rhombohedral HfMgSc$_2$ (No. 166) by r²SCAN → distance to the convex hull 49 meV atom⁻¹, cohesive energy 4.01 eV/atom, DOS at the Fermi level 0.72 per eV per atom, γ$_{band}$ 6.76 mJ/(mol K²), crystal density 5.13 g/cm³, E$_{form}$ (SOC) 0.024 eV/atom
rhombohedral AlLaBr (No. 166) by r2SCAN+rVV10 → distance to the convex hull 17 meV atom⁻¹, cohesive energy 4.48 eV/atom, DOS at the Fermi level 0.44 per eV per atom, γ$_{band}$ 3.09 mJ/(mol K²), crystal density 4.50 g/cm³
tetragonal Rh$_6$VZr (No. 123) by r²SCAN → distance to the convex hull 3 meV atom⁻¹, cohesive energy 5.95 eV/atom, DOS at the Fermi level 0.61 per eV per atom, γ$_{band}$ 11.44 mJ/(mol K²), crystal density 11.02 g/cm³
tetragonal Ga$_3$MgLa$_4$ (No. 123) by r²SCAN → distance to the convex hull 79 meV atom⁻¹, cohesive energy 3.74 eV/atom, DOS at the Fermi level 0.77 per eV per atom, γ$_{band}$ 14.56 mJ/(mol K²), crystal density 5.90 g/cm³
Y2Co3Si5 (C2/c) by r²SCAN → distance to the convex hull 0.0 meV atom⁻¹, cohesive energy 5.29 eV/atom, DOS at the Fermi level 0.33 per eV per atom, γ$_{band}$ 7.7 mJ/(mol K²), crystal density 5.62 g/cm³
tetragonal PdSmSb$_2$ (No. 129) by r²SCAN (remark: 4f levels left out) → distance to the convex hull 37 meV atom⁻¹, DOS at the Fermi level 0.59 per eV per atom, γ$_{band}$ 5.52 mJ/(mol K²), crystal density 8.57 g/cm³, E$_{form}$ (SOC) -0.917 eV/atom
Ba2CuAu6Si (R-3m) by r²SCAN → distance to the convex hull 33 meV atom⁻¹, cohesive energy 3.85 eV/atom, DOS at the Fermi level 0.44 per eV per atom, γ$_{band}$ 10.3 mJ/(mol K²), crystal density 10.98 g/cm³, E$_{form}$ (SOC) -0.533 eV/atom
monoclinic Al$_3$Rh$_2$Sr$_2$ (No. 12) by r²SCAN → distance to the convex hull 74 meV atom⁻¹, cohesive energy 4.27 eV/atom, DOS at the Fermi level 0.41 per eV per atom, γ$_{band}$ 6.79 mJ/(mol K²), crystal density 5.02 g/cm³
monoclinic Y$_6$CN$_2$S$_3$ (No. 12) by r²SCAN → distance to the convex hull 10 meV atom⁻¹, cohesive energy 6.17 eV/atom, DOS at the Fermi level 0.26 per eV per atom, γ$_{band}$ 7.4 mJ/(mol K²), crystal density 5.12 g/cm³
monoclinic Ag$_3$PtBa$_6$ (No. 14) by r²SCAN → distance to the convex hull 50 meV atom⁻¹, cohesive energy 2.99 eV/atom, DOS at the Fermi level 0.66 per eV per atom, γ$_{band}$ 15.7 mJ/(mol K²), crystal density 5.23 g/cm³, E$_{form}$ (SOC) -0.327 eV/atom
tetragonal SnZn$_2$Zr (No. 123) by r²SCAN → distance to the convex hull 0.0 meV atom⁻¹, cohesive energy 3.32 eV/atom, DOS at the Fermi level 0.26 per eV per atom, γ$_{band}$ 2.44 mJ/(mol K²), crystal density 7.80 g/cm³, E$_{form}$ (SOC) -0.349 eV/atom
orthorhombic CuSrBaGe$_3$ (No. 69) by r²SCAN → distance to the convex hull 17 meV atom⁻¹, cohesive energy 3.82 eV/atom, DOS at the Fermi level 0.18 per eV per atom, γ$_{band}$ 2.46 mJ/(mol K²), crystal density 5.53 g/cm³
triclinic Mn$_7$SbP$_{12}$O$_{48}$ (No. 1) by r2SCAN+U → distance to the convex hull 66 meV atom⁻¹, DOS at the Fermi level 0.30 per eV per atom, γ$_{band}$ 48.3 mJ/(mol K²), crystal density 3.49 g/cm³
Zr2CuAs3 (P-4m2) by r²SCAN → distance to the convex hull 111 meV atom⁻¹, cohesive energy 4.79 eV/atom, DOS at the Fermi level 0.29 per eV per atom, γ$_{band}$ 4.08 mJ/(mol K²), crystal density 7.06 g/cm³
tetragonal GaZn$_2$Rh$_4$Mg (No. 123) by r²SCAN → distance to the convex hull 3 meV atom⁻¹, cohesive energy 4.24 eV/atom, DOS at the Fermi level 0.37 per eV per atom, γ$_{band}$ 6.96 mJ/(mol K²), crystal density 9.69 g/cm³
CaCuSi2 (P21/m) by r²SCAN → distance to the convex hull 34 meV atom⁻¹, cohesive energy 4.26 eV/atom, DOS at the Fermi level 0.18 per eV per atom, γ$_{band}$ 1.72 mJ/(mol K²), crystal density 3.76 g/cm³
Rh3Zn2Al (Cmmm) by r²SCAN → distance to the convex hull 0.0 meV atom⁻¹, cohesive energy 4.54 eV/atom, DOS at the Fermi level 0.33 per eV per atom, γ$_{band}$ 4.62 mJ/(mol K²), crystal density 9.76 g/cm³
Ta4ZnGeC2 (P-6m2) by r²SCAN → distance to the convex hull 69 meV atom⁻¹, cohesive energy 7.02 eV/atom, DOS at the Fermi level 0.40 per eV per atom, γ$_{band}$ 7.52 mJ/(mol K²), crystal density 12.95 g/cm³, E$_{form}$ (SOC) -0.470 eV/atom
monoclinic Cu$_2$Y$_2$P$_3$ (No. 12) by r²SCAN → distance to the convex hull 35 meV atom⁻¹, cohesive energy 4.84 eV/atom, DOS at the Fermi level 0.05 per eV per atom, γ$_{band}$ 0.77 mJ/(mol K²), crystal density 5.26 g/cm³
orthorhombic InAu$_2$Mg$_3$ (No. 26) by r²SCAN → distance to the convex hull 32 meV atom⁻¹, cohesive energy 2.85 eV/atom, DOS at the Fermi level 0.27 per eV per atom, γ$_{band}$ 3.84 mJ/(mol K²), crystal density 8.22 g/cm³, E$_{form}$ (SOC) -0.471 eV/atom
tetragonal In$_8$NiSc$_2$ (No. 123) by r²SCAN → distance to the convex hull 6 meV atom⁻¹, cohesive energy 3.24 eV/atom, DOS at the Fermi level 0.36 per eV per atom, γ$_{band}$ 9.3 mJ/(mol K²), crystal density 7.43 g/cm³
rhombohedral GaRhZr$_6$ (No. 148) by r²SCAN → distance to the convex hull 88 meV atom⁻¹, cohesive energy 5.63 eV/atom, DOS at the Fermi level 1.10 per eV per atom, γ$_{band}$ 20.64 mJ/(mol K²), crystal density 7.31 g/cm³
tetragonal SnAg$_4$ (No. 87) by r²SCAN → distance to the convex hull 26 meV atom⁻¹, cohesive energy 2.92 eV/atom, DOS at the Fermi level 0.26 per eV per atom, γ$_{band}$ 3.05 mJ/(mol K²), crystal density 9.89 g/cm³, E$_{form}$ (SOC) 0.028 eV/atom; vs lab value: SnAg4 (Mg type (hP2), P63/mmc): density = 10 g/cm³
hexagonal Au$_6$AgMg (No. 187) by r²SCAN → distance to the convex hull 12 meV atom⁻¹, cohesive energy 3.36 eV/atom, DOS at the Fermi level 0.32 per eV per atom, γ$_{band}$ 6.00 mJ/(mol K²), crystal density 15.68 g/cm³, E$_{form}$ (SOC) -0.225 eV/atom
orthorhombic Ir$_2$MgLa$_2$ (No. 71) by r²SCAN → distance to the convex hull 39 meV atom⁻¹, cohesive energy 5.44 eV/atom, DOS at the Fermi level 0.63 per eV per atom, γ$_{band}$ 7.40 mJ/(mol K²), crystal density 9.90 g/cm³, E$_{form}$ (SOC) -0.657 eV/atom
monoclinic Sc$_6$Ge$_2$As$_3$Te (No. 12) by r²SCAN → distance to the convex hull 78 meV atom⁻¹, cohesive energy 4.84 eV/atom, DOS at the Fermi level 0.29 per eV per atom, γ$_{band}$ 8.3 mJ/(mol K²), crystal density 4.94 g/cm³, E$_{form}$ (SOC) -1.273 eV/atom
La3Al2Ge4 (C2/m) by r²SCAN → distance to the convex hull 72 meV atom⁻¹, cohesive energy 4.55 eV/atom, DOS at the Fermi level 0.45 per eV per atom, γ$_{band}$ 9.54 mJ/(mol K²), crystal density 6.02 g/cm³
tetragonal Ag$_8$Mg (No. 139) by r²SCAN → distance to the convex hull 4 meV atom⁻¹, cohesive energy 2.79 eV/atom, DOS at the Fermi level 0.29 per eV per atom, γ$_{band}$ 6.21 mJ/(mol K²), crystal density 9.43 g/cm³
tetragonal IrRhSrAs$_2$ (No. 119) by r²SCAN → distance to the convex hull 7 meV atom⁻¹, cohesive energy 4.82 eV/atom, DOS at the Fermi level 0.41 per eV per atom, γ$_{band}$ 4.85 mJ/(mol K²), crystal density 8.82 g/cm³, E$_{form}$ (SOC) -0.791 eV/atom
tetragonal PbTlCd$_2$Eu$_4$ (No. 123) by r²SCAN → distance to the convex hull 0.0 meV atom⁻¹, cohesive energy 2.51 eV/atom, DOS at the Fermi level 0.57 per eV per atom, γ$_{band}$ 10.64 mJ/(mol K²), crystal density 8.42 g/cm³, E$_{form}$ (SOC) -0.565 eV/atom
tetragonal AuRhMg$_5$ (No. 123) by r²SCAN → distance to the convex hull 70 meV atom⁻¹, cohesive energy 2.85 eV/atom, DOS at the Fermi level 0.41 per eV per atom, γ$_{band}$ 6.72 mJ/(mol K²), crystal density 5.22 g/cm³, E$_{form}$ (SOC) -0.366 eV/atom
Ti4AlSiN2 (P-6m2) by r²SCAN → distance to the convex hull 52 meV atom⁻¹, cohesive energy 5.87 eV/atom, DOS at the Fermi level 0.46 per eV per atom, γ$_{band}$ 8.64 mJ/(mol K²), crystal density 4.50 g/cm³